NbRuPtCu (P4mm), in the unit cell of NbRuPtAl
functional: DFT (r2SCAN)
average DOS within approximately ±0.2 eV of the Fermi level: 0.693 states/eV per atom
average band velocity magnitude at EF: 4.342 10⁵ m/s